Calculated properties

crystal	symmetry	method	unit cell volume (5 atoms) [Å³]
MnNi2SnN	P4/mmm	SevenNet-l3i5 (machine-learned potential)	60.65